Calculated properties

When Ba5Re3O15Br (P63cm) is calculated with r2SCAN, the average net Bader charge per Ba atom is 1.67 e, the average net Bader charge per Re atom is 2.97 e, the average net Bader charge per O atom is -1.10 e and the average net Bader charge per Br atom is -0.79 e.
When trigonal K₄Zr₅O₁₂ (P3̄m1, #164) is calculated with r2SCAN, the average net Bader charge per K atom is 0.83 e, the average net Bader charge per Zr atom is 2.61 e and the average net Bader charge per O atom is -1.37 e.
We ran r2SCAN on orthorhombic CoNi₅Ir₆ (Immm, #71) and found that its average net Bader charge per Co atom is 0.57 e, its average net Bader charge per Ni atom is 0.30 e and its average net Bader charge per Ir atom is -0.35 e.
When Ag2PSe4 (Cmcm) is calculated with r2SCAN, the average net Bader charge per Ag atom is 0.39 e, the average net Bader charge per P atom is 0.52 e and the average net Bader charge per Se atom is -0.33 e.